First-principles data

At the r²SCAN with HSE06 band edges level, Si-site As in 24R-SiC (3a site at x = 0, y = 0, z = 0.46, growth conditions giving the lowest defect formation energy) shows a formation energy for EF in the middle of the band gap of 1.37 eV.
According to r²SCAN with HSE06 band edges, interstitial Si in olivine-type Mg2SiSe4 (in the growth regime where the defect forms most readily) (remark: further charges may be stable) has a formation energy for EF in the middle of the band gap of 3.12 eV.
At the r²SCAN with HSE06 band edges level, the Ba vacancy in barium zinc fluoride BaZnF4 (Cmc21) (in the growth regime where the defect forms most readily) (remark: further charges may be stable) shows a formation energy for EF in the middle of the band gap of -1.43 eV.
At the r²SCAN with HSE06 band edges level, a Ga-on-Ca antisite defect in calcium bismuth gallium oxide Ca2BiGaO6 (P21/c) (equilibrated with the crystal's decomposition phases) (remark: further charges may be stable) shows a formation energy for EF in the middle of the band gap of 1.04 eV.
At the r²SCAN with HSE06 band edges level, Zn-site Li in WZnO3F2 (Cmcm) (in the growth regime where the defect forms most readily) (remark: further charges may be stable) shows a formation energy for EF in the middle of the band gap of 0.72 eV.
At the r²SCAN with HSE06 band edges level, Cu-site Pm in Cu2SiSe3 (Cc) (4a site at x = 0, y = 0.09, z = 0, growth conditions giving the lowest defect formation energy) (remark: further charges may be stable) shows a formation energy for EF in the middle of the band gap of 3.21 eV.
At the r²SCAN with HSE06 band edges level, a Li interstitial defect in A-type Y2O3 (P-3m1) (in the growth regime where the defect forms most readily) (remark: further charges may be stable) shows a formation energy for EF in the middle of the band gap of 0.12 eV.
According to r²SCAN+rVV10 with HSE06 band edges, the P vacancy in MgPSeS2 (C2/m) (in the growth regime where the defect forms most readily) has a formation energy for EF in the middle of the band gap of 2.47 eV.
According to r²SCAN+rVV10 with HSE06 band edges, the S vacancy in rhombohedral BS (in the growth regime where the defect forms most readily) has a formation energy for EF in the middle of the band gap of 3.62 eV.
According to r²SCAN with HSE06 band edges, O-site Cl in triclinic Mg2B2O5 (Wyckoff position 2i (0.27, 0.72, 0.51), at the chemical potential limit that most favours the defect) has a formation energy for EF in the middle of the band gap of 2.48 eV.
At the r²SCAN with HSE06 band edges level, Sr-site La in Sr-Sn compound Sr2Sn (Pnma) (4c position, (x, y, z) = (0.15, 0.25, 0.57), growth chemical potentials minimizing the defect's E_form) shows a formation energy for EF in the middle of the band gap of -0.08 eV.
At the r²SCAN with HSE06 band edges level, Ba-site K in ZnBa2Si2O7 (C2/c) (in the growth regime where the defect forms most readily) (remark: further charges may be stable) shows a formation energy for EF in the middle of the band gap of -0.11 eV.
At the r²SCAN with HSE06 band edges level, P on Si's site in BaSiN2 (Cmce) (in the growth that favours it most) shows a formation energy for EF in the middle of the band gap of 0.41 eV.
At the r²SCAN+rVV10 with HSE06 band edges level, S-site P in titanium sulfide TiS3 (P21/m) (Wyckoff position 2e (0.03, 0.25, 0.82), at the chemical potential limit most favorable to the defect) shows a formation energy for EF in the middle of the band gap of 2.05 eV.
At the r²SCAN with HSE06 band edges level, S vacancy in Zn2TeS (Cm) (site 2a at 0.92 0 0.28, in the growth that favours it most) (remark: further charges may be stable) shows a formation energy for EF in the middle of the band gap of 1.86 eV.
According to r²SCAN with HSE06 band edges, Hg vacancy in AgHg2AlS4 (I-42m) (in the growth that favours it most) (remark: further charges may be stable) has a formation energy for EF in the middle of the band gap of 1.60 eV.
At the r²SCAN with HSE06 band edges level, Y-site Zr in yttrium scandium oxide YScO3 (P63cm) (2a site at x = 0, y = 0, z = 0, growth conditions giving the lowest defect formation energy) (remark: further charges may be stable) shows a formation energy for EF in the middle of the band gap of -1.62 eV.
At the r²SCAN+rVV10 with HSE06 band edges level, Te-site I in barium telluride BaTe2 (I4/mcm) (in the growth regime where the defect forms most readily) shows a formation energy for EF in the middle of the band gap of 1.23 eV.
At the r²SCAN with HSE06 band edges level, the B vacancy in Ag2B2SeS3 (C2) (in the growth regime where the defect forms most readily) shows a formation energy for EF in the middle of the band gap of 0.08 eV.
According to r²SCAN with HSE06 band edges, the F vacancy in K2AlF5·H2O (Cmcm) (Wyckoff position 8e (0.2, 0, 0), at the chemical potential limit most favorable to the defect) has a formation energy for EF in the middle of the band gap of 1.45 eV.
According to r²SCAN with HSE06 band edges, S vacancy in Cd4OS3 (Pmn21) (site 2a at 0 0.15 0.61, in the growth that favours it most) (remark: further charges may be stable) has a formation energy for EF in the middle of the band gap of 0.00 eV.
At the r²SCAN+rVV10 with HSE06 band edges level, a H interstitial defect in Rb2SeI2Cl4 (I4/m) (in the growth regime where the defect forms most readily) shows a formation energy for EF in the middle of the band gap of 1.01 eV.
At the r²SCAN with HSE06 band edges level, the Na vacancy in NaBS2O8 (P2/c) (in the growth regime where the defect forms most readily) (remark: further charges may be stable) shows a formation energy for EF in the middle of the band gap of -0.85 eV.
According to r²SCAN with HSE06 band edges, a Zn-on-Ag antisite defect in silver zinc aluminum selenide AgZn2AlSe4 (I-42m) (in the growth regime where the defect forms most readily) has a formation energy for EF in the middle of the band gap of 0.19 eV.